When Na2CaSiSe4 in I-42m is calculated with N12, the average volume per atom is 23.6 A^3/atom.

We ran HSE on W6MoTe14 in P63/m and found that its magnetic moment per atom is 0.00 μ_B/atom.